Calculated properties

The (10-10) surface of Ni3In (P63/mmc) (4.6 Å film) was studied in PBEsol+DMFT, where its electronic heat capacity coefficient γ equals 37.836 mJ/(mol K²).